{"compound": "trigonal Br6TiV", "space_group": "P-31m, #162", "method": "PET-OMat-S+D3(BJ) (machine-learned potential)", "elastic tensor component C44 [GPa]": 3.26, "ω_max(Γ) of the simulation cell [cm⁻¹]": 282.2, "Poisson's ratio ν_H in the Hill approximation": 0.284}
{"compound": "Hf4W", "space_group": "I4/m", "method": "PET-OMat-S (machine-learned potential)", "elastic tensor component C44 [GPa]": 34.99, "Poisson's ratio ν_H in the Hill approximation": 0.358, "longitudinal sound velocity v_l (polycrystalline) [km/s]": 3.132, "transverse sound velocity v_t of the polycrystalline aggregate [km/s]": 1.473, "Θ_D (elastic) [K]": 178.6}